Compound  Space group  Method  Remark  Result
AlInP<sub>2</sub>  P-4m2  MACE-MPA-0 (machine-learned potential)  -  conventional cell volume 93.94 Å³; number of formula units Z 1
Ge<sub>3</sub>La<sub>3</sub>Ni<sub>2</sub>  R-3m  r²SCAN  -  volume of the conventional unit cell (hexagonal axes) 563.3 Å³; number of formula units Z 3; volume per atom 23.47 Å³
Cs<sub>2</sub>F<sub>4</sub>Fe  I4/mmm  PET-OMat-S+D3(BJ) (machine-learned potential)  -  unit cell volume (14 atoms) 277.0 Å³
Cu<sub>3</sub>KTe<sub>2</sub>  C2/m  r2SCAN+rVV10  -  cell volume V 545.8 Å³; number of formula units Z 4; volume per atom 22.74 Å³
rock salt tin monosulfide  -  PBEsol  -  volume of the unit cell (8 atoms) 189.6 Å³
AsO<sub>6</sub>RuV  P4<sub>2</sub>nm  r²SCAN  -  unit cell volume (18 atoms) 177.5 Å³
NaNdS<sub>2</sub>  R-3m  r2SCAN+rVV10  -  conventional cell volume (hexagonal axes, Z = 3) 287.8 Å³
anatase (titanium dioxide)  -  MS1  -  cell volume V (12 atoms) 139.3 Å³; volume per atom 11.61 Å³
lithium iodide  Fm-3m  vdW-DF3-opt2  -  volume of the conventional unit cell (8 atoms) 208.9 Å³
As<sub>5</sub>Hf<sub>4</sub>Si<sub>3</sub>  Pmm2  r²SCAN  -  volume of the unit cell 214.1 Å³; number of atoms in the cell 12
CsS<sub>2</sub>  I4/mmm  PBEsol  -  unit cell volume (6 atoms) 198.0 Å³
Cd<sub>3</sub>S<sub>4</sub>Zn  R-3m  HSE06  -  volume of the unit cell (hexagonal axes) 462.5 Å³; number of formula units Z 3
B<sub>2</sub>Mo<sub>2</sub>V  P4/mbm  r2SCAN-L  -  cell volume V 108.7 Å³; number of formula units Z 2
O<sub>6</sub>SnV<sub>2</sub>  Cm  r²SCAN  -  conventional cell volume (Z = 2) 200.9 Å³
AlNb<sub>4</sub>  I4/m  PBEsol  -  cell volume V (10 atoms) 172.8 Å³
F<sub>6</sub>Mn<sub>3</sub>O  P1  r2SCAN+U  -  cell volume (Z = 4) 486.8 Å³; volume per atom 12.17 Å³
AlIr<sub>4</sub>Ta<sub>3</sub>  P4/mmm  SOGGA  -  conventional cell volume 119.7 Å³; number of formula units Z 1
UV2Se6  C2/m  r2SCAN+rVV10  -  conventional cell volume (18 atoms) 439.9 Å³
SSbZr<sub>2</sub>  R3m  optB86b-vdW  -  unit cell volume (hexagonal axes) 248.2 Å³; number of atoms in the cell 12
I<sub>6</sub>TeTl<sub>2</sub>  P2<sub>1</sub>/c  HSEsol  -  volume of the conventional unit cell 715.3 Å³; number of atoms in the cell 18
Al<sub>2</sub>Mg<sub>2</sub>S<sub>2</sub>Se<sub>3</sub>  P-3m1  LDA  -  volume of the conventional unit cell 193.2 Å³; number of formula units Z 1
IrO<sub>6</sub>RuV  P4<sub>2</sub>nm  r²SCAN  -  cell volume (Z = 2) 186.3 Å³
lithium aluminum oxide  R-3m  PBE+U  -  cell volume V (hexagonal axes, 12 atoms) 121.9 Å³
HfSiO4  Pmn21  MACE-MPA-0+D3(BJ) (machine-learned potential)  -  unit cell volume 120.7 Å³; number of atoms in the cell 12
8H-ZnS  P63mc  PBEsol  -  unit-cell volume 307.4 Å³; number of formula units Z 8; volume per atom 19.21 Å³
Al<sub>3</sub>B  R-3m  r²SCAN  -  conventional cell volume (hexagonal axes) 181.0 Å³; number of formula units Z 3
FeV  P4/nmm  r2SCAN-L  doubtful  volume of the unit cell 49.01 Å³; number of atoms in the cell 4; volume per atom 12.25 Å³
Mg<sub>2</sub>SSe  P-4m2  PBEsol  -  unit cell volume 97.15 Å³; number of formula units Z 1
lanthanum tantalate  P-4m2  PET-MAD-S 1.6+D3(BJ) (machine-learned potential)  -  unit cell volume 73.91 Å³; number of formula units Z 1; volume per atom 12.32 Å³
AlHgSr<sub>2</sub>Zn<sub>2</sub>  P-6m2  AM05  -  volume of the unit cell (Z = 1) 149.5 Å³
Ti2CS  P63/mmc  LAK  -  unit cell volume (Z = 2) 102.0 Å³
BaMoS<sub>4</sub>  I4<sub>1</sub>/a  r²SCAN  -  cell volume V (24 atoms) 686.8 Å³; volume per atom 28.61 Å³